Computed values

ordered Cd0.75Zn0.25O (P-43m) (T = 300 K) was studied in r2SCAN, where its cubic anharmonic force as a percentage of the harmonic force at classical thermal displacements equals 24, its percent of heat-carrying phonon scattering due to four-phonon processes equals 16 and its coherence contribution to lattice thermal conductivity in percent equals 3.

Within r2SCAN, Sr6HoSc(BO3)6 (R-3) (at 600 K) is found to have a cubic anharmonic force as a percentage of the harmonic force at classical thermal displacements of 19, a percent of heat-carrying phonon scattering due to four-phonon processes of 23 and a coherence contribution to lattice thermal conductivity in percent of 50.

Within r2SCAN, Ti3O3N2 (Cm) (T = 300 K) is found to have a cubic anharmonic force as a percentage of the harmonic force at classical thermal displacements of 13, a percent of heat-carrying phonon scattering due to four-phonon processes of 6 and a coherence contribution to lattice thermal conductivity in percent of 8.

Sr2Ti4O9F2 (C2/m) (at 300 K) was studied in r2SCAN, where its cubic anharmonic force as a percentage of the harmonic force at classical thermal displacements equals 14, its percent of heat-carrying phonon scattering due to four-phonon processes equals 11 and its coherence contribution to lattice thermal conductivity in percent equals 31.

distrontium silicate (Sr2SiO4) (Fddd) (T = 300 K) was studied in r2SCAN, where its cubic anharmonic force as a percentage of the harmonic force at classical thermal displacements equals 15, its percent of heat-carrying phonon scattering due to four-phonon processes equals 6 and its coherence contribution to lattice thermal conductivity in percent equals 7.

Within r2SCAN, Ta2Ni3S8 (Pbam) (T = 300 K) is found to have a cubic anharmonic force as a percentage of the harmonic force at classical thermal displacements of 15, a percent of heat-carrying phonon scattering due to four-phonon processes of 3 and a coherence contribution to lattice thermal conductivity in percent of 1.

Cd3BeSe4 (P-43m) (T = 300 K) was studied in r2SCAN+rVV10, where its cubic anharmonic force as a percentage of the harmonic force at classical thermal displacements equals 21, its percent of heat-carrying phonon scattering due to four-phonon processes equals 20 and its coherence contribution to lattice thermal conductivity in percent equals 3.

barium closo-dodecaborate (BaB12H12) (P31c) (T = 600 K) was studied in r2SCAN, where its cubic anharmonic force as a percentage of the harmonic force at classical thermal displacements equals 22.